Simulation summary

Ba2P2TeO9 (P-1) | DFT-r2SCAN | Ba root mean square displacement (1D RMSD) at 0 K 0.039 angstrom | P root mean square displacement (1D RMSD) at 0 K 0.042 angstrom | Te root mean square displacement (1D RMSD) at 0 K 0.034 angstrom | O root mean square displacement (1D RMSD) at 0 K 0.062 angstrom
U2N2S (P-3m1) | DFT-r2SCAN | calculated band gap 0.00 eV
Mg6PtZn5 (P2/m) | DFT-r2SCAN | real part of the dielectric function at 633 nm -30 | imaginary part of the dielectric function at 633 nm 16
Sc3CuN (Cmcm) | DFT-r2SCAN | average Bader charge of Sc 1.40 e | average Bader charge of Cu -2.18 e | average Bader charge of N -2.03 e